crystal & symmetry & case & theory & remark & calculated smallest direct gap [eV] \\
\hline
orthorhombic Bi2CsF7 & Cmmm, orthorhombic & - & DFT-HSE06 & - & 4.891 \\
orthorhombic ClH2HgN & Pmma, orthorhombic & under uniaxial strain of -1% in the [010] direction & DD-r2SCANH & - & 5.084 \\
BaGe3O4 & P-62c & - & DD-PBE0 & - & 3.368 \\
KAlPH & P63mc & on the lattice of RbAlPH & DFT-HSE06 & - & 3.605 \\
orthorhombic Al3N9OSi5 & Pbcm, orthorhombic & - & optB88-vdW & - & 1.787 \\
monoclinic Al2BaO6Zr & P21/c, monoclinic & +1.2% (001) biaxial strain & DFT-PBEsol & - & 3.991 \\
monoclinic CaKO4RbSn & P2/m, monoclinic & (001) plane strained biaxially by +3%, remaining dimensions unchanged & r2SCAN+rVV10+SOC & - & 2.516 \\
tetragonal MgPb4S3Se2 & I4mm, tetragonal & - & DFT-HSE06 & doubtful: the cell's symmetry or starting geometry may have kept it from a lower structure & 1.201 \\